Computed values

DFT (r2SCAN) gives Ga<sub>4</sub>InP<sub>3</sub>Sb<sub>2</sub> (Imm2) a unit cell volume (20 atoms) of 490.9 Å³.
SevenNet-0 (machine-learned potential) gives CoSi (Pnma) a unit cell volume (8 atoms) of 94.27 Å³ and a volume per atom of 11.78 Å³.
DFT-PBEsol gives TiZrSn<sub>2</sub>O<sub>6</sub> (P4mm) a unit cell volume of 134.8 Å³, a number of atoms in the cell of 10 and a volume per atom of 13.48 Å³.
DFT (r2SCAN) gives VZnO<sub>2</sub> (R-3m) a unit cell volume (hexagonal axes, Z = 3) of 117.8 Å³.
r²SCAN+U predicts that Ru<sub>2</sub>FeRbO<sub>8</sub> (C2/m) has a unit cell volume of 390.0 Å³ and a number of formula units Z of 2.
r²SCAN+D3(BJ)-ATM gives SnZrSr<sub>2</sub>O<sub>6</sub> (C2/m) a unit cell volume (Z = 2) of 270.2 Å³.
WC predicts that Ag2InGaGeO6 (C2) has a unit cell volume (Z = 2) of 300.2 Å³.
rVV10 predicts that PbMn2I6 (C2/m) has a unit cell volume (Z = 2) of 668.0 Å³ and a volume per atom of 37.11 Å³.
SevenNet-0 (machine-learned potential) predicts that La5LuAs6 (C2/m) has a unit cell volume of 679.9 Å³, a number of atoms in the cell of 24 and a volume per atom of 28.33 Å³.
DFT (r2SCAN) gives Sc<sub>3</sub>B<sub>4</sub>Br (P-6m2) a unit cell volume (Z = 1) of 99.68 Å³.
DFT (r2SCAN) predicts that TaTi<sub>2</sub>Sb (Fm-3m) has a unit cell volume of 279.2 Å³ and a number of formula units Z of 4.
DFT-PBEsol gives CoLaO<sub>3</sub> (R-3c) a unit cell volume (hexagonal axes, 30 atoms) of 326.1 Å³ and a volume per atom of 10.87 Å³.